Simulation summary

Crystal	Space group	Case	Theory	Result
Y5PdAu4	P4/mmm	-	r2SCAN	wavelength of the dip in R(λ) 400 nm; reflectivity at the bottom of the spectral dip 27 %
H$_4$O$_6$P$_2$Sr	P$\bar{1}$	-	G0W0 with spin-orbit coupling	calculated bandgap energy 10.35 eV
Si$_2$Ta	P3$_1$12	ruthenium dopant on a silicon site (Ru$_{\mathrm{Si}}$), 1 out of 18	MVS	electronic density of states near the Fermi level (within about 0.4 eV) 0.341 states/eV per atom
H$_3$Li$_4$MgN$_3$	Imm2	-	r2SCAN	average volume per atom 8.3 Å3/atom